Computed values

OsNbO4 in Pc, No. 7 by r2SCAN meta-GGA => magnetic moment per formula unit 0.00 μB
RbBi2Br7 in P-1 by r2SCAN+rVV10 => magnetic moment per formula unit 0.00 μB
Nb3CrGaN in P213, No. 198 by r2SCAN meta-GGA => magnetic moment per formula unit 0.00 μB
Ni2PdSi in I4/mcm, No. 140 by DFT (PBE) => magnetic moment per formula unit 0.00 μB
lanthanum vanadate in P6222, No. 180 by DFT (PBE) => magnetic moment per formula unit 0.00 μB
K6MgO4 in P63mc, No. 186 by r2SCAN meta-GGA => magnetic moment per formula unit 0.00 μB
Al5Se8 in F-43m, No. 216 by r2SCAN meta-GGA => magnetic moment per formula unit 0.00 μB
Ag3CuTa8F48 in P-1 by r2SCAN+D4 (remark: the magnetic order is undecided) => magnetic moment per formula unit 4.00 μB
LiZr3Te6 in P-3m1, No. 164 by r2SCAN+D4 => magnetic moment per formula unit 0.00 μB
CH2O2 in Pna21, No. 33 by r2SCAN meta-GGA => magnetic moment per formula unit 0.00 μB
HBO2 in P31 by r2SCAN meta-GGA => magnetic moment per formula unit 0.00 μB
Gd3Pt2Ga9 in Immm, No. 71 by PBE+U (remark: another spin order may be lower) => magnetic moment per formula unit 21.64 μB